{"compound": "cubic La3GaC", "space_group": "Pm-3m", "method": "DFT (PBEsol)", "volume of the unit cell (Z = 1) [Å³]": 132.9}
{"compound": "monoclinic BaCaI4", "space_group": "P2/c", "method": "r2SCAN+rVV10", "cell volume V [Å³]": 520.4, "number of formula units Z": 2}
{"compound": "rhombohedral ScNbTe3", "space_group": "R3m", "method": "DFT (PBEsol)", "volume of the unit cell (hexagonal axes) [Å³]": 392.9, "number of formula units Z": 3}
{"compound": "rhombohedral TaCu", "space_group": "R-3m", "method": "PET-OMat-S (machine-learned potential)", "unit-cell volume (hexagonal axes, Z = 3) [Å³]": 93.57}
{"compound": "tetragonal Ti3Ru", "space_group": "P4/mmm", "method": "DFT (PBEsol)", "volume of the unit cell [Å³]": 61.29, "number of formula units Z": 1, "volume per atom [Å³]": 15.32}
{"compound": "orthopyroxene manganese metagermanate", "method": "DFT (PBEsol)", "volume of the unit cell (Z = 16) [Å³]": 967.2}
{"compound": "cubic Zr6PdIn", "space_group": "Pm-3", "method": "r2SCAN+SOC", "unit cell volume (Z = 1) [Å³]": 171.1, "volume per atom [Å³]": 21.39}
{"compound": "hexagonal yttrium(III) oxide", "space_group": "P-3m1", "method": "r2SCAN meta-GGA", "conventional cell volume (5 atoms) [Å³]": 67.65}
{"compound": "AgCuZn4", "space_group": "P4/mmm", "method": "r2SCAN+D3(BJ)", "unit cell volume [Å³]": 97.47, "number of atoms in the cell": 6}
{"compound": "monoclinic K3NaSe4O10", "space_group": "Pm", "method": "DFT (PBEsol)", "unit cell volume [Å³]": 327.7, "number of atoms in the cell": 18}
{"compound": "MgHf2Zn", "space_group": "P4mm", "method": "r2SCAN+SOC", "cell volume V [Å³]": 79.68, "number of atoms in the cell": 4}
{"compound": "triclinic Al3InSe4", "space_group": "P1", "method": "PET-OMat-S+D3(BJ) (machine-learned potential)", "unit cell volume [Å³]": 203.7, "number of atoms in the cell": 8}
{"compound": "orthorhombic lead hafnium oxide", "space_group": "Pbam", "method": "HSE06 hybrid DFT", "unit-cell volume [Å³]": 566.0, "number of formula units Z": 8}
{"compound": "orthorhombic Bi2Te5", "space_group": "Fdd2", "method": "DFT-LDA", "unit cell volume (Z = 8) [Å³]": 1997, "volume per atom [Å³]": 35.65}
{"compound": "monoclinic InAl2As2Sb", "space_group": "Cm", "method": "AM05", "cell volume [Å³]": 323.9, "number of formula units Z": 2}
{"compound": "hexagonal FeCoAs", "space_group": "P-62m", "method": "DFT (PBEsol)", "conventional cell volume (Z = 3) [Å³]": 106.6}
{"compound": "PtTl2", "space_group": "I4/mcm", "method": "DFT (PBE)", "cell volume V (12 atoms) [Å³]": 280.8}
{"compound": "tetragonal Y4Rh3Pt9", "space_group": "I4/mmm", "method": "r2SCAN meta-GGA", "volume of the unit cell [Å³]": 541.4, "number of atoms in the cell": 32}
{"compound": "rhombohedral Mg2TiGeO6", "space_group": "R3", "method": "r2SCAN meta-GGA", "volume of the conventional unit cell (hexagonal axes) [Å³]": 298.9, "number of formula units Z": 3}
{"compound": "GaB3N2As2", "space_group": "Pmm2", "method": "rVV10", "conventional cell volume (Z = 1) [Å³]": 117.6, "volume per atom [Å³]": 14.70}
{"compound": "tetragonal Na2N", "space_group": "P4/nmm", "method": "rev-vdW-DF2", "unit-cell volume (12 atoms) [Å³]": 291.4}
{"compound": "KBrF6", "space_group": "R-3m", "method": "HSE06 hybrid DFT", "volume of the conventional unit cell (hexagonal axes, 24 atoms) [Å³]": 384.2}
{"compound": "orthorhombic polyethylene (polythene)", "method": "r2SCAN meta-GGA", "unit cell volume (Z = 4) [Å³]": 92.04, "volume per atom [Å³]": 7.670}
{"compound": "δ-CsPbI3", "space_group": "Pnma", "method": "MACE-MPA-0 (machine-learned potential)", "unit cell volume [Å³]": 973.1, "number of atoms in the cell": 20}
{"compound": "trigonal RbHf2Cl6", "space_group": "P-31m", "method": "PET-OMat-S (machine-learned potential)", "unit-cell volume (Z = 1) [Å³]": 264.1, "volume per atom [Å³]": 29.34}
{"compound": "monoclinic C9H9ClO3", "space_group": "P21", "method": "r2SCAN+D3(BJ)", "volume of the unit cell (44 atoms) [Å³]": 436.4}
{"compound": "hexagonal LaPd2Ga3", "space_group": "P6/mmm", "method": "r2SCAN+rVV10", "cell volume V (Z = 1) [Å³]": 108.7}
{"compound": "Cr2SnTe5", "space_group": "P3m1", "method": "r2SCAN+rVV10", "cell volume (8 atoms) [Å³]": 223.4}
{"compound": "tetragonal In2GaPAs2", "space_group": "I-4m2", "method": "DFT-LDA", "unit cell volume [Å³]": 298.4, "number of formula units Z": 2}
{"compound": "triclinic La3Ru7", "space_group": "P-1", "method": "r2SCAN meta-GGA", "unit cell volume [Å³]": 788.4, "number of formula units Z": 4, "volume per atom [Å³]": 19.71}
{"compound": "orthorhombic Co2Sc2O3Se2", "space_group": "Immm", "method": "r2SCAN meta-GGA", "cell volume V [Å³]": 280.3, "number of atoms in the cell": 18}
{"compound": "rhombohedral Tl2Ga2Se3Te", "space_group": "R3m", "method": "optB88-vdW", "unit-cell volume (hexagonal axes) [Å³]": 720.0, "number of formula units Z": 3}